Q: What does r2SCAN+SOC give for C₁₄H₁₇FN₂O₂S in P2₁, #4?
A: The magnitude of the valence-band spin splitting is 0.00 meV and the conduction-electron spin splitting is 0.00 meV.

Q: What does r2SCAN+SOC give for Ba6Si2HBr3 in C2/m?
A: The magnitude of the valence-band spin splitting is 0.00 meV, the valence-band spin-splitting coefficient α is 0.00 eV Å, the conduction-electron spin splitting is 0.00 meV and the spin-splitting coefficient αCB is 0.00 eV Å.